{"compound": "AuCrO2", "space_group": "#166", "system": "(01-12) slab", "method": "the study of adsorption in HSE06+D4 (starting from r2SCAN's structures)", "adsorption energy of H2O by HSE06+D4 [eV]": -1.02, "adsorption energy of NH3 by HSE06+D4 [eV]": -1.38, "adsorption energy of H2O less that of NH3 by HSE06+D4 [eV]": 0.36}